crystal; symmetry; functional; result
BaBeTe2; No. 122; r2SCAN+rVV10; unit cell volume (16 atoms) 492.5 Å³
HfO8TiW2; No. 35; GGA-PBE; "unit cell volume 279.8 Å³; number of formula units Z 2"
BiSCl; P21/m; r2SCAN+rVV10; unit cell volume (Z = 2) 158.9 Å³
Ca2OTe; No. 129; PET-OMAD-S (machine-learned potential); unit cell volume (8 atoms) 177.3 Å³
Mg2OS; No. 8; r²SCAN; unit cell volume (Z = 4) 257.4 Å³
Hf2Au; I4/mmm; AM05; "unit cell volume 117.9 Å³; number of atoms in the cell 6; volume per atom 19.65 Å³"
Sb3Sc2Ti; No. 166; GGA-PBE; "unit cell volume (hexagonal axes) 440.8 Å³; number of formula units Z 3"
GeSn5N8; Pm; GGA-PBEsol; "unit cell volume 218.6 Å³; number of formula units Z 1; volume per atom 15.62 Å³"
In3AlP4; I-42m; r²SCAN; "unit cell volume 388.6 Å³; number of formula units Z 2"
AgPdSn; No. 129; GGA-PBEsol; unit cell volume (6 atoms) 109.4 Å³
Hf3RhNi2Al3; P-62m; MACE-MPA-0 (machine-learned potential); "unit cell volume 145.8 Å³; number of atoms in the cell 9"
Ba3Nb2VO9; P-3m1; PBE+U; "unit cell volume 213.2 Å³; number of formula units Z 1"